1. S3SeSnTi in No. 156: rev-vdW-DF2 volume of the unit cell (12 atoms) 252.6 Å³
2. Hg2CdZnSe4 in I-42m: HSE volume of the unit cell 441.6 Å³, number of formula units Z 2, volume per atom 27.60 Å³